Simulation summary

[DFT (r2SCAN)] AgHfSc2 [P4/mmm, tetragonal]: volume of the unit cell = 86.08 Å³, number of formula units Z = 1